Sc3TiPd4Sb4 in P-43m
functional: r²SCAN+rVV10
volume of the conventional unit cell (Z = 1): 248.8 Å³
volume per atom: 20.73 Å³